DFT results

| compound | symmetry | case | method | remark | result | lab value |
|---|---|---|---|---|---|---|
| β-NiAl | - | - | DFT (PBEsol) | - | near-Fermi-level density of states (DOS, window half-width ≈ 0.4 eV) 0.440 states/eV per atom; Voigt–Reuss–Hill shear modulus 80.70 GPa; Young's modulus (Voigt–Reuss–Hill average) 209.6 GPa; elastic constant C11 227.3 GPa; elastic constant C12 146.6 GPa; elastic constant C44 127.9 GPa | shear modulus = 71.5 GPa (B2, 298 K), Young's modulus = 188 GPa (B2, polycrystal, 298 K, stoichiometric), C11 = 204.6 GPa (single crystal), C12 = 135.4 GPa (single crystal), C44 = 112 GPa (B2, single crystal, 298 K) |
| Y3Pt2HgIn3 | P-62m, #189 | - | r2SCAN meta-GGA | - | volumetric mass density 9.84 g/cm^3; E_coh per atom 4.42 eV/atom; density of states at the Fermi level 0.33 per eV per atom | - |
| NaCl-type BaTe | - | - | DFT (PBEsol) | - | VRH Poisson's ratio 0.267; polycrystalline longitudinal elastic wave velocity vl 3.260 km s⁻¹; S-wave velocity of the polycrystalline material 1.839 km s⁻¹; ΘD (elastic) 175.5 K | - |
| AlBN2 | Cm, #8 | - | r²SCAN+rVV10 | - | volume per atom 8.9 Å3/atom | - |
| CaSm3C | R3m, #160 | - | DFT (PBEsol) | - | ΔE(f → empty bands) in the Hubbard-I limit 5.1 eV | - |
| AlBP2 | P-4m2, #115 | - | DFT (PBEsol) | - | lowest optical-branch frequency at the BZ center (negative for an imaginary mode) 178.6 cm^-1; orientation-averaged phonon thermal conductivity at 300 K 85.57 W m⁻¹ K⁻¹; basal-plane (⊥ c) lattice thermal conductivity at T = 300 K 92.13 W m⁻¹ K⁻¹; c-axis κ_lat at 300 K 72.45 W m⁻¹ K⁻¹; mean phonon thermal conductivity κph at 300 K, excluding phonon-isotope scattering 86.80 W m⁻¹ K⁻¹ | - |
| PtAuAl4 | R-3m | - | r2SCAN meta-GGA | - | volume per atom 17.6 Å3/atom | - |
| ZnCN2 | R3m | - | G0W0 from r²SCAN | - | minimum direct gap from r²SCAN-based G₀W₀ 5.45 eV; Eg,dir − Eg (G0W0 on r2SCAN) 0.58 eV | - |
| Li2WCl6 | P-1, #2 | - | r²SCAN+U | the magnetic order is undecided | magnetization M 0.22 μB per atom | - |
| Sr2ScVO6 | C2/m, #12 | - | HSE06 hybrid DFT | - | calculated bandgap 2.76 eV | - |
| LaPbSn2 | P4/mmm, #123 | - | r2SCAN meta-GGA | - | magnetization M 0.00 μB per atom | - |
| Cd4TlP3 | P4/mmm | - | r2SCAN meta-GGA | - | calculated direct band gap 0.81 eV | - |
| CsLaO2 | P4mm, #99 | - | DFT (PBE) | doubtful: it relaxed to a cell whose proportions differ from the given one's by over 8% | volume per atom 25.2 Å3/atom | - |
| TiMo2 | P-3m1, #164 | - | DFT-LDA | - | elastic constant C13 193.7 GPa; elastic constant C33 288.3 GPa; elastic constant C44 90.37 GPa; VRH Poisson's ratio 0.352; polycrystalline longitudinal elastic wave velocity vl 6.102 km s⁻¹; S-wave velocity of the polycrystalline material 2.915 km s⁻¹ | - |
| IrPtAl3 | P3m1 | (11-20) surface, 8.4 Å film | DFT (PBE) | - | near-Fermi-level density of states (DOS, window half-width ≈ 0.2 eV) 0.478 states/eV per atom | - |
| Sr2IrH5 | P4/nmm, #129 | - | r2SCAN meta-GGA | - | volumetric mass density 5.57 g/cm^3; energy relative to the most stable decomposition products -46 meV/atom; E_coh per atom 3.50 eV/atom | Sr2IrH5 (fluorite-type metal lattice, Fm-3m): density = 5.46 g/cm³ |